{"formula": "Ni2FeSe4", "sg": "C2/m", "xc": "r2SCAN", "μ_Ni [μB]": -0.85, "μ_Fe [μB]": 3.31}
{"formula": "Mg5Ga2Sn2", "sg": "Cmce", "xc": "r2SCAN", "Re(ε) at 633 nm": -22, "imaginary part of the relative permittivity at 633 nm": 24}
{"formula": "Ga₂PAs", "sg": "Pmc2₁", "case": "V_As⁰ defect (site 1 of 2), pure-element reservoirs, 32-atom supercell", "xc": "PET-OMat-S+D3(BJ) (machine-learned potential)", "formation enthalpy [eV]": 2.88}
{"formula": "V₃SiC₂", "sg": "P6₃/mmc", "xc": "r2SCAN", "Re(ε) at 633 nm": 0.87, "imaginary part of the relative permittivity at 633 nm": 13}